DFT results

| Formula | Space group | Case | Theory | Result |
|---|---|---|---|---|
| SnAg₂CaF₈ | P2/m | - | DFT (r2SCAN) | field gradient Vzz (Ag) 8.69 ×10²¹ V/m²; field gradient's asymmetry (Ag) 0.19; field gradient Vzz (Ca) -4.59 ×10²¹ V/m²; field gradient's asymmetry (Ca) 0.59; quadrupole coupling size (Ca) 4.53 MHz; highest NQR line (Ca) 0.935 MHz |
| Sr2Zn3O5 | Immm | (010) surface, 4.2 Å film | HSE12s | calculated smallest direct gap 3.614 eV |
| Sn₃In₂Sr | C2/c | - | DFT (r2SCAN) | permittivity at 633 nm (ε1) -20; permittivity at 633 nm (ε2) 26 |
| monoclinic As₂Se₃ (010)/tetragonal Pb₂ZrTiO₆ (110) [perovskite (100)] | - | - | r2SCAN+rVV10 | work of separation 0.44 J/m²; shortest distance across 2.85 Å; interface dipole -0.40 eV |
| HfTi4Ta4W | P4/m | - | DFT (r2SCAN) | magnetic moment 0.00 μB/atom |
| Nb4InAlC2 | P-6m2 | - | DFT (r2SCAN) | mean Bader basin volume (Nb) 14.5 Å³; mean Bader basin volume (In) 22.5 Å³; mean Bader basin volume (Al) 18.5 Å³; mean Bader basin volume (C) 11.2 Å³ |
| ZnCo₃La₂Ge₄ | P4̄m2 | - | DFT (r2SCAN) | states at the Fermi level 0.62 per eV per atom |
| W₄Ta₃ | I4/mmm | - | DFT (r2SCAN) | bulk modulus 265 GPa |